formula, space group, theory, Raman efficiency (strongest line) [×10⁻⁹ per cm per sr], Raman efficiency summed over all modes [×10⁻⁹ per cm per sr]
IrCr3N, Pm-3m, r2SCAN, 0, 0